Simulation summary

crystal	symmetry	functional	result
Cu2AlBO4	I-4	DFT (r2SCAN)	unit cell volume 151.0 Å³; number of atoms in the cell 16
Li3H(NH2)2	P1	DFT (r2SCAN)	volume of the conventional unit cell 87.00 Å³; number of atoms in the cell 10; volume per atom 8.700 Å³